Computed values

At the BEEF-vdW level, a neutral vacancy on the Au sublattice (site 3 of 3) in Y$_{2}$Au$_{4}$ZnGa$_{3}$ (P-4m2) (30 atoms per supercell) shows a density of states within about 0.4 eV of the Fermi energy of 0.540 states/eV per atom. According to r²SCAN+rVV10, Ba$_{2}$SiTe$_{5}$ (Cm) has a hull distance of 79 meV/atom, a cohesive energy of the solid of 3.78 eV/atom, a crystal density of 5.07 g/cm3 and a formation energy with SOC of -1.051 eV/atom. At the r2SCAN level, the (111) facet of TiTaB$_{2}$ (P2$_{1}$/m) shows a specific surface energy of 3.55 J m⁻². According to r2SCAN, CuGa$_{4}$AlTe$_{8}$ (P-42m) (under uniaxial strain of +1.5% in the [001] direction) has a calculated direct gap E$_{g}$,dir of 0.581 eV. According to r2SCAN, BaLaSn (I4/mmm) has a worst-axis ρ$_{0λ}$ of 814 ×10⁻¹⁶ Ω m². According to r2SCAN, Li$_{2}$In$_{5}$ (P4/mbm) has a crystal density of 6.11 g/cm3, a decomposition energy ΔE$_{d}$ (compound minus competing phases) of 24 meV/atom, a cohesive energy of the solid of 2.37 eV/atom and a total DOS at the Fermi energy of 0.36 per eV per atom. According to r2SCAN, a neutral vacancy on the Al sublattice (site 2 of 5) in Y$_{2}$CuAl$_{7}$ (P4mm) (30 atoms per supercell) has a density of states within about 0.4 eV of the Fermi energy of 0.293 states/eV per atom. At the r2SCAN level, the (101) facet of LaCoSi$_{3}$ (I4mm) (non-spin-polarized) shows a specific surface energy of 1.43 J m⁻². According to r2SCAN, a neutral vacancy on the Mn sublattice in Ta$_{2}$Mn$_{3}$Ge (R-3m) (24-atom cell, chemical potentials of the pure elements) has a formation energy of 2.39 eV. According to PET-OMat-S (machine-learned potential), Ca$_{2}$AgZn (P4/mmm) has a lowest ω$_{opt}$(Γ) (< 0 if imaginary) of 37.67 1/cm. At the r²SCAN+U+rVV10 level, MoOCl$_{3}$ (P2$_{1}$/c) shows a CBM effective mass of 22.00 m0. At the r2SCAN level, Mo$_{2}$PtNi (P4/mmm) shows a formation enthalpy of -0.13 eV/atom. According to r2SCAN, ZnSnTeO6 (P321) has a C11 of 283 GPa, a C12 of 129 GPa, a C13 of 111 GPa, a C33 of 200 GPa, a C44 of 61.0 GPa and a C14 of 15.6 GPa. At the r2SCAN level, P substituting for As (site 1 of 3) in In2Al4As3Sb3 (P3m1) (1 in 9) shows a calculated E$_{LUMO}$ − E$_{HOMO}$ of 0.197 eV. According to LDA, Ga$_{3}$AlAs$_{4}$ (Amm2) has a volume per atom of 22.2 A^3/atom. At the PBEsol with spin–orbit coupling level, alpha-Ta5Si3 (I4/mcm) shows a temperature coefficient of resistivity at 300 K of 0.37 % per K, a specific electrical resistance at 77 K of 15 μΩ·cm, a 300 K resistivity of a 8 nm line along the most conductive of the three axes of 96 μΩ·cm, a 300 K current-weighted mean free path of conduction electrons of 4.2 nm, a Drude scattering time τ at 300 K of 12 fs and an electronic part of the thermal conductivity at 300 K derived from the electrical resistivity via the W–F law of 7.5 W/mK. At the r2SCAN level, YGa$_{2}$Sb (P4/mmm) shows a C11 of 105 GPa, a C12 of 55.1 GPa, a C13 of 43.8 GPa, a C33 of 103 GPa, a C44 of 43.8 GPa and a C66 of 31.9 GPa. According to r²SCAN+U, Li$_{2}$V$_{6}$O$_{15}$ (C2/m) has a saturation magnetization of 0.090 T and a degree of spin polarisation at the Fermi energy of 100 %. At the r2SCAN level, WRu$_{2}$ (C2/m) shows a DOS(E$_{F}$) (with SOC) of 0.70 per eV per atom and a cohesive energy E$_{c}$ including the spin-orbit interaction of 6.58 eV/atom. According to r2SCAN, Co$_{7}$Ni (Fm-3m) has a formation enthalpy of 0.01 eV/atom. According to r²SCAN+rVV10, Y6OsTe2 (P-62m) has a crystal density of 6.73 g/cm3, a decomposition energy ΔE$_{d}$ (compound minus competing phases) of -3 meV/atom, a cohesive energy of the solid of 5.20 eV/atom and a total DOS at the Fermi energy of 0.71 per eV per atom. At the r2SCAN level, Ca$_{2}$Au$_{2}$Zn$_{3}$ (C2/m) (remark: metallic, and in good metals electrons carry most of the heat) shows a B/G of 2.82, a longitudinal wave velocity of 3.48 km/s, a transverse sound velocity of 1.71 km/s, an average acoustic velocity of 1.92 km/s, a θ$_{D}$ of 210 K and a κ$_{ph}$,min of 0.52 W/mK. According to r2SCAN, KH$_{2}$PO$_{3}$S (Cm) has a vibrational frequency with the highest IR intensity of 2582 1/cm, a highest infrared intensity among the vibrational modes of 4732 km/mol, a combined IR intensity of all vibrational modes of 11723 km/mol and a frequency of the highest polar LO mode of 2826 1/cm. According to r2SCAN, Mg7Zr (P-6m2) has a number of 4d electrons per zirconium atom in filled states of 3.9 and a Zr 4d-band center vs. E$_{F}$ (occupied states) of -1.14 eV.